Computed values

Within GGA-PBEsol, CSn$_{7}$ in P$\bar{4}$3m (remark: without LO-TO splitting) is found to have a highest-frequency Γ mode without LO–TO splitting of 432 1/cm.

CaCu5-type Co$_{5}$La in P6/mmm was studied in r2SCAN + spin-orbit coupling, where its La orbital moment for magnetization along the c axis equals -0.022 μ_B and its orbital moment per La atom (M ∥ a) equals -0.012 μ_B.